Task: estimate the HSE06 result for Na3P (trisodium phosphide) (space group P63cm).
Answer: theoretical energy band gap 1.07 eV

Task: estimate the HSE06 result for NpLiAsO (space group P4/nmm).
Answer: theoretical energy band gap 0.00 eV

Q: What does HSE06 give for PtC6N4H12Cl2 (space group P-1)?
A: The theoretical energy band gap is 4.36 eV.

Task: estimate the HSE06 result for RuYPO (space group P4/nmm).
Answer: theoretical energy band gap 0.00 eV

Task: estimate the HSE06 result for C5H15Cl2NPW (space group P-1).
Answer: theoretical energy band gap 3.16 eV

Q: What does r2SCAN give for ScAl3 (scandium trialuminide) (space group R-3m)?
A: The theoretical energy band gap is 0.00 eV.

Q: What does r2SCAN give for MgIn2Ga (space group R3m)?
A: The theoretical energy band gap is 0.00 eV.

Task: estimate the HSE06 result for Cs2Al2CH2Te3 (space group P2/c).
Answer: theoretical energy band gap 3.02 eV

Task: estimate the r²SCAN+U+rVV10 result for Na2TlCrCl8 (space group P2/m).
Answer: theoretical energy band gap 1.52 eV

Q: What does r2SCAN give for TiCa2Se4 (space group Immm)?
A: The theoretical energy band gap is 0.00 eV.

Q: What does HSE06 give for Sn2CaSrS4 (space group P2/m)?
A: The theoretical energy band gap is 1.79 eV.

Q: What does r²SCAN+SOC give for In2Al2P3Sb (space group R3m) (+1% biaxial strain in the (11-20) plane)?
A: The theoretical energy band gap is 0.56 eV.